First-principles data

Crystal, Symmetry, Functional, Result
Ra2HgO2Br2, "C2/m, monoclinic", r2SCAN+rVV10, effective hole mass along a direction 10° from the a axis 3.2 mₑ; mh* (∥ b) 5.2 mₑ; effective mass of holes at 10° to the ab-plane normal 18 mₑ
C12H10Cu3I3N6, "P-1, triclinic", r2SCAN+rVV10, mh* (∥ b) 2.1 mₑ; effective mass of holes at 12° to the ab-plane normal 32 mₑ
Ca5As2OS, "Cmc21, orthorhombic", r²SCAN, "m*h,a 0.16 mₑ; c-axis hole effective mass 2.2 mₑ"
(H3O)Ga(H5O2)F5·2H2O, "Pc, monoclinic", r2SCAN+rVV10, effective hole mass along a direction tilted 2° from the c axis 3.4 mₑ; hole eff. mass (2° from bc-plane normal) 16 mₑ; mh* (∥ b) 29 mₑ